Simulation summary

rhombohedral Ag$_6$MgF$_8$ in R$\bar{3}$ | r2SCAN meta-GGA | rms displacement along one axis at 0 K (Ag): 0.049 Å | rms displacement along one axis at 0 K (Mg): 0.052 Å | rms displacement along one axis at 0 K (F): 0.071 Å
hexagonal Ba$_2$InAlO$_5$ in P6$_3$/mmc, electrons in the conduction band | r2SCAN+SOC | highest power factor over relaxation time (300 K): 2.9 ×10¹⁰ W/(m K² s) | highest power factor over relaxation time (600 K): 7.4 ×10¹⁰ W/(m K² s) | highest power factor over relaxation time (900 K): 11 ×10¹⁰ W/(m K² s)
orthorhombic PF$_3$ in Ama2, under biaxial strain of -0.75% in the (100) plane | HSE06+D3 | longest distance from P to its first shell of neighbours: 1.578 Å | strain normal to the (100) plane: 0.273 %
orthorhombic AuIn$_4$ in Ccce | PET-OMat-S (machine-learned potential) | formation energy: -0.13 eV/atom
monoclinic Ta$_2$NiP in P2$_1$/m, (100) surface plane, NiP termination above 2 Ta | r2SCAN meta-GGA | work function: 4.43 eV
rhombohedral ZrSnSe$_2$ in R$\bar{3}$m | r2SCAN+rVV10 | volume: 26.4 Å³/atom
trigonal Mn$_2$PtTe$_6$ in P$\bar{3}$1m | r2SCAN+rVV10 | electrons per atom (filled shells, Te 5p): 4.3 | band centre from the Fermi level (filled shells, Te 5p): -3.14 eV
monoclinic K3SmAs2S8 in C2/c | r2SCAN+rVV10 and r2SCAN | strongest infrared line: 449 cm-1 | strongest infrared line's intensity: 509 km/mol | total infrared intensity: 2815 km/mol | highest polar longitudinal frequency: 469 cm-1
tetragonal Ni$_3$CuZn$_4$ in I4/mmm, (213) surface plane, non-spin-polarized | r2SCAN meta-GGA | surface energy: 1.78 J/m2
ScCu2As2 in P-3m1 | r2SCAN meta-GGA | mean interband ε2 from 800 to 2500 nm: 9.2
orthorhombic Rb$_2$Au$_3$ in Immm | r2SCAN meta-GGA | elastic constant (C44): 11.6 GPa | elastic constant (C55): 7.1 GPa | elastic constant (C66): 22.6 GPa
triclinic Sr$_{24}$Ta$_8$O$_{43}$ in P1 | r2SCAN meta-GGA | nearest neighbours (Ta–O): 1.88 Å | nearest neighbours (Sr–O): 2.36 Å
junction between La$_{0.5}$Y$_{0.5}$LuO$_3$ and PbZr$_{0.25}$Sn$_{0.75}$O$_3$ on a (001) PbZr$_{0.25}$Sn$_{0.75}$O$_3$ substrate | a dielectric-dependent hybrid+SOC | calculated first layer's gap: 6.428 eV | calculated second layer's gap: 3.789 eV
orthorhombic Ca$_4$NPTe in Cmcm, lattice fixed to that of Ca$_4$NAsTe | HSE06 hybrid DFT | calculated smallest direct gap: 1.899 eV
monoclinic BaMg$_3$Al$_2$ in C2/m | r2SCAN meta-GGA | nearest neighbours (Al–Al): 2.58 Å | nearest neighbours (Mg–Al): 2.83 Å | nearest neighbours (Ba–Al): 3.59 Å
YCuTeS in P21/c, Y on Cu's site, in the growth that favours it most | r2SCAN with HSE06 band edges (remark: further charges may be stable) | formation energy with Fermi level in mid gap: 2.47 eV
Sr3CaRu2O9 in P21/c | r2SCAN meta-GGA | energy above hull: 0.0 meV/atom | cohesive energy: 5.40 eV/atom | density: 5.48 g/cm³
OsP4 in C2221 | r2SCAN meta-GGA | volume: 15.6 Å³/atom
monoclinic Zn$_2$Ge$_2$AsP$_3$ in C2, evaluated at temperature T = 300 K | r2SCAN meta-GGA | frequency below which heat is carried in 100 nm grains (50%): 75 cm-1 | frequency below which heat is carried in 100 nm grains (90%): 160 cm-1
Co3Ir in Cmmm | r2SCAN meta-GGA | elastic constant (C11): 396 GPa | elastic constant (C12): 186 GPa | elastic constant (C13): 81.3 GPa | elastic constant (C22): 287 GPa | elastic constant (C23): 172 GPa | elastic constant (C33): 364 GPa
orthorhombic BaTiO$_3$ (010)/monoclinic LaTaO$_4$ (100) stack | r2SCAN+rVV10 | work of separation: 1.34 J/m² | shortest distance across: 2.36 Å | interface dipole: 0.258 eV
orthorhombic InGaSn$_2$S$_5$ in Cmc2$_1$ | r2SCAN+rVV10 | mean Bader basin volume (In): 15.1 Å³ | mean Bader basin volume (Ga): 12.1 Å³ | mean Bader basin volume (Sn): 23.2 Å³ | mean Bader basin volume (S): 26.4 Å³
RbNpTeSe in R3m | r2SCAN+rVV10 shifted to the HSE06 gap | refractive index at long wavelengths: 2.44 | electronic permittivity: 5.95 | refractive index at 589 nm: 2.84 | birefringence at long wavelengths: 0.300 | birefringence at 589 nm: 0.712 | onset of direct absorption at 1 per μm: 1.86 eV
triclinic Ba$_4$VN$_4$ in P$\bar{1}$, p-type conduction | r2SCAN+SOC (remark: The undoped crystal's own electrons and holes change the coefficient by 10 μV/K or more up to 10¹⁹ per cm³ at 300 K, up to 10²⁰ at 600 K and up to 10²⁰ at 900 K, and the second set's often at heavier doping and lower temperature too. Those values, of which some even have their sign reversed, hang on the gap, and on giving electrons and holes the same relaxation time. r2SCAN usually makes a gap too narrow. HSE06 gives these bands a gap of 0.36 eV) | Seebeck coefficient at 300 K (doping 1e+18 per cm³): 29 μV/K | Seebeck coefficient at 300 K (doping 1e+19 per cm³): 298 μV/K | Seebeck coefficient at 300 K (doping 1e+20 per cm³): 182 μV/K | Seebeck coefficient at 300 K (doping 1e+21 per cm³): 34 μV/K
rhombohedral LaIrZn$_2$ in R3m | r2SCAN meta-GGA | mean Bader basin volume (La): 23.5 Å³ | mean Bader basin volume (Ir): 26.1 Å³ | mean Bader basin volume (Zn): 16.8 Å³
orthorhombic ordered Si$_{0.5}$Ge$_{0.5}$N in Pmn2$_1$ | DFT-LDA | mean electronic relative permittivity: 5.677 | long-wavelength refractive index (mean over directions): 2.383
monoclinic Fr$_5$PuO$_6$ in C2/m | r2SCAN+rVV10 | electron density of states mass: 14 m_e | effective density of conduction states at 300 K: 1.3e+21 per cm³ | distance to the next conduction band of its spin: 0.00 eV | distance to the conduction bottom of the other spin: 0.16 eV | hole mass: 2.1 m_e | hole density of states mass: 3.0 m_e
cubic GaNbO$_4$ in F$\bar{4}$3m | HSE06 hybrid DFT | lowest optical phonon at the zone centre (negative if imaginary): 37.37 cm⁻¹
rhombohedral MnCo$_2$Ga$_4$ in R$\bar{3}$m, double counting: fixed, bands: pbesol, kelvin: 600 | PBEsol+DMFT at 600 K with a fixed double counting | magnetic ions' share of the states at the poorer edge of the gap by DMFT, taken as 0 if there is no gap or a wide band sets it: 0.00 %
rhombohedral Sc$_2$SiTe in R$\bar{3}$m | DFT (PBEsol) (remark: without LO-TO splitting) | highest zone-center phonon frequency: 322 cm-1
monoclinic CsKHgCl$_4$ in P2$_1$/m | HSE06 hybrid DFT | calculated least direct gap: 4.17 eV | calculated band gap with spin-orbit coupling: 4.15 eV | calculated least direct gap with spin-orbit coupling: 4.15 eV
Au5Cu3Sn8 in P3m1, neutral N interstitial, 48-atom cell | r2SCAN meta-GGA | largest shift of a host atom: 0.529 Å